First-principles data

r2SCAN-L gives CuCNS (space group P63mc) a unit cell volume of 136.9 Å³ and a number of formula units Z of 2.
PET-OMat-S (machine-learned potential) gives Mn2PtNi5 (space group P4/mmm) a unit cell volume (Z = 1) of 95.46 Å³.